DFT results

LiTl$_4$Ni$_4$O$_{12}$ (space group P1) / r2SCAN+U / net spin moment with SOC 5.00 μB per formula unit